Simulation summary

SiO2 (C2/m); DFT-r2SCAN; volume of the unit cell: 347.5 Å³; number of atoms in the cell: 24; volume per atom: 14.48 Å³
chromium hafnium tin oxide (CrHfSnO6) (P-31c); r2SCAN+U; unit cell volume: 200.5 Å³; number of formula units Z: 2
PbMg2ZnSe4 (Pm); BEEF-vdW; cell volume (8 atoms): 231.4 Å³; volume per atom: 28.92 Å³
Ga5N2P2Sb (I-4m2); DFT-r2SCAN; cell volume (20 atoms): 355.2 Å³
intermetallic Mg2Pd9Be7 (Cmmm); DFT-r2SCAN; unit cell volume: 439.2 Å³; number of atoms in the cell: 36; volume per atom: 12.20 Å³
rubidium lanthanum cerium oxide (Rb4La3CeO8) (R-3m); r2SCAN+U; conventional cell volume (hexagonal axes): 941.8 Å³; number of formula units Z: 3
intermetallic ZrCu (Cm); DFT-r2SCAN; conventional cell volume: 277.6 Å³; number of formula units Z: 8
rock-salt BiSe; DFT-PBEsol; conventional cell volume (8 atoms): 230.0 Å³
delafossite CuAlO2 (R-3m); DFT (LDA); unit cell volume (hexagonal axes): 115.6 Å³; number of formula units Z: 3
BaAuCuZn (R3m); r2SCAN+SOC; cell volume V (hexagonal axes): 287.8 Å³; number of atoms in the cell: 12
NiCo2S4 (C2/m); PET-OMat-S (machine-learned potential); unit cell volume (14 atoms): 197.4 Å³; volume per atom: 14.10 Å³
TaAgTlKSe4 (I222); DFT-r2SCAN; unit-cell volume (Z = 2): 445.8 Å³